First-principles data

| Formula | Symmetry | Theory | Result | measured |
|---|---|---|---|---|
| CdI2-type ferrous bromide | - | rev-vdW-DF2 | D$_{calc}$ 4.930 g cm⁻³; ⟨d$_{NN}$⟩ 2.602 angstrom; lattice parameter a 3.674 angstrom; lattice parameter c 6.214 angstrom; mean Br-site bond distance (CN = 3) 2.602 angstrom | density 4.6 g/cm³, a = 3.74, c = 6.17 Å (CdI2 type) |
| SiH$_{3}$(OH) | No. 9 | r2SCAN+D4 | D$_{calc}$ 1.21 g cm⁻³; formation energy with respect to competing phases 172 meV/atom | - |
| Ni$_{2}$MnSn | No. 123 | r2SCAN | D$_{calc}$ 8.81 g cm⁻³; formation energy with respect to competing phases 32 meV/atom; cohesive energy 4.17 eV atom⁻¹; DOS at E$_{F}$ 0.45 per eV per atom | - |
| LaNi5P3 | Cmcm | r2SCAN | D$_{calc}$ 7.25 g cm⁻³; formation energy with respect to competing phases -77 meV/atom; cohesive energy 5.01 eV atom⁻¹; DOS at E$_{F}$ 0.64 per eV per atom | - |
| AgTcCl6 | Pc | r2SCAN+rVV10 | D$_{calc}$ 3.63 g cm⁻³; formation energy with respect to competing phases -14 meV/atom; cohesive energy 3.09 eV atom⁻¹ | - |
| Y$_{2}$Fe$_{2}$Co$_{15}$ | No. 166 | r2SCAN | D$_{calc}$ 8.08 g cm⁻³; formation energy with respect to competing phases 18 meV/atom; cohesive energy 4.75 eV atom⁻¹; DOS at E$_{F}$ 0.66 per eV per atom | - |
| RbFe$_{4}$Pa$_{3}$O$_{12}$ | No. 38 | r2SCAN+U | D$_{calc}$ 6.75 g cm⁻³; formation energy with respect to competing phases 42 meV/atom | - |
| KCuS | No. 129 | r2SCAN | D$_{calc}$ 3.67 g cm⁻³; formation energy with respect to competing phases 122 meV/atom; cohesive energy 3.31 eV atom⁻¹ | - |
| ScRhZn2 | Fm-3m | r2SCAN | D$_{calc}$ 7.67 g cm⁻³; formation energy with respect to competing phases 147 meV/atom; cohesive energy 3.63 eV atom⁻¹; DOS at E$_{F}$ 0.70 per eV per atom | - |
| CuMn$_{2}$F$_{6}$ | No. 9 | r2SCAN+U | D$_{calc}$ 4.53 g cm⁻³ | - |
| YNiSn | Pnma | r2SCAN | D$_{calc}$ 7.28 g cm⁻³; formation energy with respect to competing phases -41 meV/atom; cohesive energy 4.72 eV atom⁻¹; DOS at E$_{F}$ 0.52 per eV per atom | - |
| Li3MgNi4O8 | P-1 | r2SCAN | D$_{calc}$ 4.97 g cm⁻³; formation energy with respect to competing phases 14 meV/atom; cohesive energy 4.66 eV atom⁻¹ | - |
| SmZn$_{2}$Ga$_{2}$ | No. 139 | r2SCAN | D$_{calc}$ 7.60 g cm⁻³; formation energy with respect to competing phases -41 meV/atom; DOS at E$_{F}$ 0.25 per eV per atom | - |
| Ti$_{2}$B$_{2}$N | No. 194 | r2SCAN | D$_{calc}$ 4.88 g cm⁻³; formation energy with respect to competing phases 82 meV/atom; cohesive energy 6.67 eV atom⁻¹; DOS at E$_{F}$ 0.60 per eV per atom | - |
| Ag$_{2}$BaS$_{2}$ | No. 164 | r2SCAN+rVV10 | D$_{calc}$ 5.86 g cm⁻³; cohesive energy 4.00 eV atom⁻¹ | - |
| AcOsN$_{2}$ | No. 123 | PBEsol | D$_{calc}$ 12.40 g cm⁻³; DOS at E$_{F}$ 0.30 per eV per atom | - |
| TiIrSn | No. 216 | r2SCAN | D$_{calc}$ 10.14 g cm⁻³; formation energy with respect to competing phases 59 meV/atom; cohesive energy 5.69 eV atom⁻¹; DOS at E$_{F}$ 0.86 per eV per atom | - |
| cinnabar (mercuric sulfide) | - | r2SCAN+rVV10 | D$_{calc}$ 8.11 g cm⁻³; formation energy with respect to competing phases -158 meV/atom; cohesive energy 2.15 eV atom⁻¹ | density 8.19 g/cm³ (cinnabar); HgS (phase not stated): cohesive energy 398.3 kJ/mol, or 2.064 eV per atom (enthalpy of atomisation at 298 K) |
| NiInCl$_{3}$ | No. 221 | r2SCAN+U+rVV10 | D$_{calc}$ 4.20 g cm⁻³; formation energy with respect to competing phases 153 meV/atom | - |
| Ir$_{4}$CdB$_{3}$ | No. 47 | r2SCAN | D$_{calc}$ 15.65 g cm⁻³; formation energy with respect to competing phases -4 meV/atom; cohesive energy 6.28 eV atom⁻¹; DOS at E$_{F}$ 0.27 per eV per atom | - |
| MnOF$_{2}$ | No. 36 | r2SCAN+rVV10 | D$_{calc}$ 4.26 g cm⁻³; formation energy with respect to competing phases 58 meV/atom; cohesive energy 4.40 eV atom⁻¹ | - |
| Ag$_{2}$MgSnS$_{4}$ | No. 111 | r2SCAN | D$_{calc}$ 4.24 g cm⁻³; cohesive energy 3.47 eV atom⁻¹ | - |
| Ca$_{2}$ZnTe | No. 225 | r2SCAN+rVV10 | D$_{calc}$ 4.23 g cm⁻³; formation energy with respect to competing phases 420 meV/atom; cohesive energy 2.81 eV atom⁻¹; DOS at E$_{F}$ 0.81 per eV per atom | - |
| MnWN$_{2}$ | No. 160 | r2SCAN | D$_{calc}$ 10.94 g cm⁻³; cohesive energy 5.82 eV atom⁻¹ | - |